At the HSEsol level, cadmium beryllium telluride (Cd4BeTe5) (I-4) shows a calculated least direct gap of 1.95 eV, a calculated band gap with spin-orbit coupling of 1.64 eV, a density of 5.87 g/cm³ and an energy above competing phases of 14 meV/atom. At the r2SCAN meta-GGA level, Ag2Hf3OF12 (R-3m) shows a nearest neighbours (Hf–F) of 1.98 Å, a nearest neighbours (Hf–O) of 2.04 Å and a nearest neighbours (Ag–F) of 2.49 Å. At the r2SCAN meta-GGA level, CaGa2As2 (R-3m) shows a percent change of axes for 1 percent of volume (a) of 0.31 and a percent change of axes for 1 percent of volume (c) of 0.37. According to r2SCAN meta-GGA, LaIn(PO4)2 (P-3) has a hole mass (in the ab plane) of 2.8 m_e and a hole mass (along c) of 2.5 m_e. At the r2SCAN+rVV10 with HSE06 band edges level, tetragonal MgTa2O6 (101) covered by orthorhombic P (010) shows a valence offset (film less substrate) of 2.76 eV and a conduction offset (film less substrate) of -1.29 eV. At the r2SCAN meta-GGA level, ZrZnGe (P4/nmm) shows a resistivity times mean free path along worst axis of 28.6 ×10⁻¹⁶ Ω m². According to r2SCAN+U, strontium manganese oxide (Sr3Mn2O8) (R-3m) has an elastic constant (C11) of 131 GPa, an elastic constant (C12) of 58.6 GPa, an elastic constant (C13) of 64.7 GPa, an elastic constant (C33) of 202 GPa, an elastic constant (C44) of 38.6 GPa and an elastic constant (C14) of -5.5 GPa. At the r2SCAN meta-GGA level, ordered VW1.5Mo0.5 (C2/m) shows a permittivity at 633 nm (ε1) of -1.3 and a permittivity at 633 nm (ε2) of 26.